Calculated properties

We ran r²SCAN on Ba2Ga3Si [Fmmm] and found that its per-atom electron population of the occupied Ba(5p) states is 6.0, its Ba 5p-band center vs. E_F (occupied states) is -13.70 eV, its per-atom electron population of the occupied Ga(4s) states is 1.1, its Ga 4s-band center vs. E_F (occupied states) is -6.56 eV, its per-atom electron population of the occupied Ga(4p) states is 2.6 and its Ga 4p-band center vs. E_F (occupied states) is -2.37 eV.
We ran r²SCAN on Mg5Rh4In [P4/mmm] and found that its real permittivity ε′ at 633 nm is -10 and its imaginary relative permittivity (2nk) at 633 nm is 15.
When Im-3m Ta(100) on Pm-3n Nb3Sn(100) is calculated with r2SCAN+rVV10, the work of interfacial separation is 4.11 J/m2, the shortest nearest-neighbor distance across the interface is 2.63 angstrom and the contact potential difference Φ(Ta) − Φ(Nb₃Sn) is 0.15 eV.
When V₆MoRh [Cmmm] is calculated with r²SCAN, the average DOS within approximately ±0.2 eV of the Fermi level is 0.844 states/eV per atom.